1. Pb4Bi2O (space group I4/mmm): MACE-MPA-0 (machine-learned potential) volume per atom 30.0 Å^3/atom
2. ZnBi2O5 (space group Pbca): r2SCAN shifted to the HSE06 gap zero-frequency electronic refractive index 2.40, electronic contribution to the dielectric constant 5.77, real refractive index (589 nm) 2.73, Δn(λ → ∞) 0.053, 589 nm birefringence 0.157, photon energy at which the direct absorption coefficient reaches 1 μm⁻¹ 1.83 eV